- cubic Sc3ZrRu4 [Im-3m, no. 229], gap: HSE06, wavelength: 365, period: 100, width: 30, height: 150: Meep, on r²SCAN wire-grid extinction ratio at 365 nm 50.4 dB, wire-grid transmittance at 365 nm 60 %
- Sc3As2S [Immm], gap: HSE06, wavelength: 365, period: 100, width: 30, height: 150: Meep, on PBEsol wire-grid extinction ratio at 365 nm 27.4 dB, wire-grid transmittance at 365 nm 65 %
- orthorhombic RuIrO4 [Cmmm, no. 65]: Meep, on r²SCAN wire-grid extinction ratio at 365 nm 14.2 dB, wire-grid transmittance at 365 nm 73 %
- orthorhombic Ho3AsS2 [Immm, no. 71]: Meep, on r²SCAN wire-grid extinction ratio at 365 nm 10.7 dB, wire-grid transmittance at 365 nm 75 %
- NiSi2 [Fm-3m]: Meep, on r²SCAN wire-grid extinction ratio at 365 nm 37.4 dB, wire-grid transmittance at 365 nm 67 %
- HgGe5Si2As2 [I-4m2]: Meep, on r²SCAN wire-grid extinction ratio at 365 nm 45.5 dB, wire-grid transmittance at 365 nm 57 %
- tetragonal LaRu2Al2B [P4/mmm, no. 123]: Meep, on r²SCAN wire-grid extinction ratio at 365 nm 26.7 dB, wire-grid transmittance at 365 nm 65 %
- orthorhombic La3Ru4Ir4B6 [Fmmm, no. 69]: Meep, on r²SCAN wire-grid extinction ratio at 365 nm 33.6 dB, wire-grid transmittance at 365 nm 64 %
- orthorhombic Ca3PrGe4 [Pmm2, no. 25], gap: HSE06, wavelength: 365, period: 100, width: 30, height: 150: Meep, on r²SCAN wire-grid extinction ratio at 365 nm 33.8 dB, wire-grid transmittance at 365 nm 65 %